Calculated properties

Compound; Symmetry; Theory; Mixing energy relative to NbPd3 and NbPt3 in the I4/mmm structure [meV per atom]
Nb2PdPt5; C222; RPA@r²SCAN; -11.67